First-principles data

According to N12, BaCaPb (space group #129) has an elastic stiffness constant C$_{44}$ of 9.57 GPa, a VRH Poisson's ratio of 0.264, a longitudinal wave velocity of the polycrystalline aggregate of 2.730 km/s, a transverse elastic wave velocity in the polycrystal of 1.546 km/s and a Debye temperature (elastic) of 150.1 K.
At the r2SCAN+rVV10 level, the (110) surface of Cd3BeTe4 (space group P-43m) (ending in CdBeTe2 over Te, from the bulk band edges) shows a VBM depth below vacuum of 5.6 eV.